r2SCAN shifted to the HSE06 gap run on Sb₇O₅F₁₁ (space group C2) finished: refractive index at 589 nm (along b) = 1.84, refractive index at 589 nm (at 12° from a) = 1.88, refractive index at 589 nm (at 26° from c) = 1.99
r2SCAN shifted to the HSE06 gap run on Cu₆TaVS₈ (space group P-4m2) finished: refractive index at 589 nm (across c) = 2.82, refractive index at 589 nm (along c) = 2.83
r2SCAN+U shifted to the HSE06 gap run on SrMn₄O₈ (space group C2/m) finished: refractive index at 589 nm (at 51° from c) = 1.91, refractive index at 589 nm (at 13° from a) = 2.18, refractive index at 589 nm (along b) = 2.26
r2SCAN+rVV10 shifted to the HSE06 gap run on ordered BaSe₀.₂₅S₀.₇₅ (space group P2/m) finished: refractive index at 589 nm (along b) = 2.23, refractive index at 589 nm (along a) = 2.23, refractive index at 589 nm (along c) = 2.36
r2SCAN+U shifted to the HSE06 gap run on CrTa₂O₅N (space group C2/m) finished: refractive index at 589 nm (along b) = 2.26, refractive index at 589 nm (at 30° from c) = 2.52, refractive index at 589 nm (at 30° from a) = 2.66